First-principles data

- Ge3S3Se2Te (P3m1, #156): r²SCAN+rVV10 E_form -0.19 eV per atom
- TiPd2 (I4/mmm): r2SCAN calculated energy band gap 0.00 eV